Cs₆HBr₂Cl₃ (C2/m, no. 12) by r2SCAN+rVV10 → cell volume (24 atoms) 1014 Å³
V6Pb2O (P-3m1) by PET-MAD-S 1.6 (machine-learned potential) → volume of the conventional unit cell (Z = 1) 131.4 Å³
C₁₂H₁₈Br₆ (P1̄, no. 2) by r2SCAN+rVV10 → unit-cell volume (Z = 2) 847.4 Å³, volume per atom 11.77 Å³
CaYGa2Al2 (P-3m1) by r²SCAN → unit cell volume (Z = 1) 136.1 Å³, volume per atom 22.68 Å³
Sc₆As₃TeSe₂ (C2/m, no. 12) by r2SCAN+D3(BJ)-ATM+SOC → unit cell volume 504.9 Å³, number of atoms in the cell 24, volume per atom 21.04 Å³
Sr₂PdI (P2₁/m, no. 11) by PBEsol → volume of the unit cell 258.0 Å³, number of atoms in the cell 8, volume per atom 32.25 Å³
Lu₂ZrSb₂ (P4/nmm, no. 129) by r2SCAN+rVV10 → cell volume V 1024 Å³, number of formula units Z 8
TaNb2N5 (Cmcm) by r²SCAN → unit cell volume 410.6 Å³, number of formula units Z 4
Cs₂Bi₂O₅ (Imma, no. 74) by r2SCAN+rVV10 → unit cell volume 673.9 Å³, number of formula units Z 4
NaTi2O4 (Fd-3m) by WC → conventional cell volume 642.6 Å³, number of atoms in the cell 56
NaNbO₃ (P4mm, no. 99) by LDA → cell volume 60.54 Å³, number of formula units Z 1
LuV₂O₆ (C2/m, no. 12) by SevenNet-0 (machine-learned potential) (remark: doubtful: it relaxed to a cell whose proportions differ from the given one's by over 8%) → volume of the unit cell (18 atoms) 271.0 Å³
NaAgLiRhH₆ (F4̄3m, no. 216) by PBEsol → conventional cell volume (40 atoms) 345.7 Å³
Mg₃Pt₃Ge₂Sb (Imm2, no. 44) by r²SCAN → cell volume 345.4 Å³, number of atoms in the cell 18
Hf2CuGe2 (C2/m) by PET-MAD-S 1.6 (machine-learned potential) → unit cell volume (20 atoms) 334.5 Å³
LaPd₄Ga (Cmmm, no. 65) by PET-OMat-S (machine-learned potential) → conventional cell volume 223.0 Å³, number of atoms in the cell 12
Ta₁₅V₂In₂ (P4/mmm, no. 123) by r²SCAN → volume of the unit cell (Z = 1) 350.0 Å³, volume per atom 18.42 Å³
BaBeTe₂ (R3̄m, no. 166) by revPBE → volume of the conventional unit cell (hexagonal axes, 12 atoms) 378.2 Å³
CaIrP (I4₁md, no. 109) by r²SCAN → volume of the conventional unit cell 229.3 Å³, number of formula units Z 4
CoMn₄S₈ (C2/m, no. 12) by PBEsol → unit cell volume (26 atoms) 357.2 Å³, volume per atom 13.74 Å³
Sc₂BiO (P6₃/mmc, no. 194) by r2SCAN+rVV10 → unit-cell volume (8 atoms) 139.2 Å³
Co₃Ga₃Ge (R3m, no. 160) by r²SCAN → unit cell volume (hexagonal axes) 266.9 Å³, number of formula units Z 3
BaSb₂O₆ (P3̄1m, no. 162) by r²SCAN → cell volume 142.5 Å³, number of formula units Z 1, volume per atom 15.83 Å³
Al₄AsBi₃ (Pmm2, no. 25) by LDA → unit cell volume (8 atoms) 229.1 Å³, volume per atom 28.64 Å³